Simulation summary

With r2SCAN+rVV10, we obtain for C$_6$H$_6$N$_4$Ni (Pbcn, orthorhombic) an electron mass within layers of 0.87 m_e, an electron density of states mass of 2.6 m_e, an effective density of conduction states at 300 K of 1e+20 per cm³, a distance to the next conduction band of 0.00 eV, a hole density of states mass of 32 m_e and an effective density of valence states at 300 K of 4.6e+21 per cm³.